{"compound": "Sc4Ni2InSi4", "space_group": "C2/m", "method": "r2SCAN with the coupling to phonons", "electronic specific heat coefficient γ calculated with r2SCAN [mJ/(mol K²)]": 10.70}